## β-Zn2P2O7 (C2/m)
HSE06, on the structure from r²SCAN, of the electrons alone, at long wavelengths results
Δn (HSE06): 0.027
index of refraction calculated with HSE06: 1.714

## orthorhombic LiBi(CO₃)₂ (Pmn2₁)
HSE06, on the structure from r²SCAN, of the electrons alone, at long wavelengths results
Δn (HSE06): 0.319
index of refraction calculated with HSE06: 1.856